First-principles data

CoFe₂Ni₃ [#164] by EAM (force field) -> shear modulus (Hill average) 58.81 GPa, Young's modulus (Hill average) 156.6 GPa, elastic constant C11 276.9 GPa, elastic constant C12 111.3 GPa, elastic constant C13 78.84 GPa, elastic constant C33 299.3 GPa
ordered RbNaSe₀.₅Te₀.₅ [#99] by LDA -> shear modulus (Hill average) 10.21 GPa, Young's modulus (Hill average) 26.61 GPa, elastic constant C11 41.24 GPa, elastic constant C12 8.54 GPa, elastic constant C13 17.35 GPa
Ba4Sb2S [I4/mmm] by PET-MAD-S 1.6 (machine-learned potential) -> shear modulus (Hill average) 13.50 GPa, Young's modulus (Hill average) 35.37 GPa, elastic constant C11 82.24 GPa, elastic constant C12 -1.10 GPa, elastic constant C13 11.07 GPa, elastic constant C33 72.31 GPa
Ir₂ScTi [#123] by PET-OMat-S (machine-learned potential) -> shear modulus (Hill average) 75.75 GPa, Young's modulus (Hill average) 199.0 GPa, elastic constant C11 295.4 GPa, elastic constant C12 99.37 GPa, elastic constant C13 130.3 GPa, elastic constant C33 288.6 GPa
FeGe₂Sc₂Sn₄ [#139] by PBEsol -> shear modulus (Hill average) 30.87 GPa, Young's modulus (Hill average) 82.31 GPa, elastic constant C11 113.3 GPa, elastic constant C12 64.03 GPa, elastic constant C13 56.55 GPa, elastic constant C33 166.2 GPa
Al₅TiW₂ [#123] by MACE-MPA-0 (machine-learned potential) -> shear modulus (Hill average) 41.61 GPa, Young's modulus (Hill average) 115.1 GPa, elastic constant C11 186.8 GPa, elastic constant C12 185.0 GPa, elastic constant C13 114.8 GPa, elastic constant C33 268.9 GPa
Pb₃Te₄ [#12] by MACE-MPA-0 (machine-learned potential) -> shear modulus (Hill average) 10.98 GPa, Young's modulus (Hill average) 28.99 GPa, Poisson's ratio (Hill average) 0.320, longitudinal speed of sound in a polycrystal 2.365 km/s, transverse speed of sound in a polycrystal 1.217 km/s, elastic Debye temperature 122.6 K
FNa₃O₄Se [#215] by SevenNet-0 (machine-learned potential) -> shear modulus (Hill average) 12.81 GPa, Young's modulus (Hill average) 34.61 GPa, elastic constant C11 50.39 GPa, elastic constant C12 32.85 GPa, elastic constant C44 16.51 GPa, Poisson's ratio (Hill average) 0.351
CuSiSn₂Sr [#107] by PET-OMat-S (machine-learned potential) -> shear modulus (Hill average) 19.31 GPa, Young's modulus (Hill average) 51.95 GPa, elastic constant C11 70.28 GPa, elastic constant C12 58.02 GPa, elastic constant C13 41.19 GPa, elastic constant C33 82.17 GPa
CoRuTa₄ [#97] by PET-OMat-S (machine-learned potential) -> shear modulus (Hill average) 48.91 GPa, Young's modulus (Hill average) 136.2 GPa, elastic constant C11 285.4 GPa, elastic constant C12 199.5 GPa, elastic constant C13 155.9 GPa, elastic constant C33 301.6 GPa
Mg2Mn2S3Se [R-3m] by PET-OMat-S (machine-learned potential) (remark: not the ground state) -> shear modulus (Hill average) 39.94 GPa, Young's modulus (Hill average) 99.82 GPa, elastic constant C11 118.5 GPa, elastic constant C12 35.13 GPa, elastic constant C13 41.04 GPa, elastic constant C33 127.8 GPa
Ag₂GeMgTe₄ [#1] by PET-OMAD-S (machine-learned potential) -> shear modulus (Hill average) 13.83 GPa, Young's modulus (Hill average) 37.44 GPa, highest zone-centre vibration of the computed cell 253.2 cm⁻¹, energy relative to the I-42m order 0.708 meV/atom, Poisson's ratio (Hill average) 0.354, longitudinal speed of sound in a polycrystal 3.343 km/s
Bi₂Ca₅OSe [#123] by PBEsol -> shear modulus (Hill average) 31.91 GPa, Young's modulus (Hill average) 78.66 GPa, elastic constant C11 97.89 GPa, elastic constant C12 24.15 GPa, elastic constant C13 25.08 GPa
Pt4Ag5 [I4/mmm] by PET-OMAD-S (machine-learned potential) -> shear modulus (Hill average) 50.57 GPa, Young's modulus (Hill average) 137.9 GPa, elastic constant C11 239.8 GPa, elastic constant C12 116.0 GPa, elastic constant C13 146.7 GPa, elastic constant C33 217.3 GPa
Al₂Cu₃La [#191] by PET-OMat-S (machine-learned potential) -> shear modulus (Hill average) 42.29 GPa, Young's modulus (Hill average) 109.4 GPa, elastic constant C11 126.7 GPa, elastic constant C12 63.26 GPa, elastic constant C13 65.16 GPa, elastic constant C33 159.6 GPa
FePd₉Ti₂ [#123] by PET-OMat-S (machine-learned potential) -> shear modulus (Hill average) 78.15 GPa, Young's modulus (Hill average) 203.2 GPa, elastic constant C11 239.2 GPa, elastic constant C12 136.8 GPa, elastic constant C13 135.5 GPa, elastic constant C33 233.1 GPa
GeTiZr [#129] by PET-OMat-S (machine-learned potential) -> shear modulus (Hill average) 49.56 GPa, Young's modulus (Hill average) 131.2 GPa, energy relative to the P-62m structure -1.93 meV/atom, Poisson's ratio (Hill average) 0.324, longitudinal speed of sound in a polycrystal 5.442 km/s, transverse speed of sound in a polycrystal 2.777 km/s
Ca3CoO [Pm-3m] by PBEsol (remark: doubtful) -> shear modulus (Hill average) 32.86 GPa, Young's modulus (Hill average) 81.15 GPa, elastic constant C11 92.45 GPa, Poisson's ratio (Hill average) 0.235, longitudinal speed of sound in a polycrystal 5.453 km/s, transverse speed of sound in a polycrystal 3.211 km/s
MgSnSeO6 [P312] by SevenNet-l3i5 (machine-learned potential) -> shear modulus (Hill average) 49.66 GPa, Young's modulus (Hill average) 129.6 GPa, elastic constant C11 241.7 GPa, elastic constant C12 119.1 GPa, elastic constant C13 49.26 GPa, elastic constant C33 142.4 GPa
SrIn2P2 [R-3m] by PBEsol -> shear modulus (Hill average) 35.41 GPa, Young's modulus (Hill average) 87.83 GPa, elastic constant C11 111.8 GPa, elastic constant C12 26.30 GPa, elastic constant C13 31.78 GPa
Ag₂CaGeSn [#63] by PET-OMat-S (machine-learned potential) -> shear modulus (Hill average) 16.01 GPa, Young's modulus (Hill average) 43.81 GPa, highest zone-centre vibration of the computed cell 214.3 cm⁻¹, energy of mixing from CaAg2Ge2 and CaAg2Sn2 in the I4/mmm structure 12.14 meV/atom, Poisson's ratio (Hill average) 0.368, longitudinal speed of sound in a polycrystal 3.463 km/s
Cu₄IrNi₃ [#35] by MACE-MPA-0 (machine-learned potential) -> shear modulus (Hill average) 65.46 GPa, Young's modulus (Hill average) 174.0 GPa, Poisson's ratio (Hill average) 0.329, longitudinal speed of sound in a polycrystal 4.878 km/s, transverse speed of sound in a polycrystal 2.461 km/s, elastic Debye temperature 359.3 K
NiAs-type IrSn by PET-OMAD-S (machine-learned potential) -> shear modulus (Hill average) 50.87 GPa, Young's modulus (Hill average) 138.4 GPa, elastic constant C11 191.8 GPa, elastic constant C12 152.2 GPa, elastic constant C13 127.6 GPa, elastic constant C33 304.6 GPa
FeCoNi2Pt4 [I4/mmm] by EAM (force field) -> shear modulus (Hill average) 57.71 GPa, Young's modulus (Hill average) 159.1 GPa, highest zone-centre vibration of the computed cell 243.8 cm⁻¹, Poisson's ratio (Hill average) 0.378, longitudinal speed of sound in a polycrystal 4.225 km/s, transverse speed of sound in a polycrystal 1.869 km/s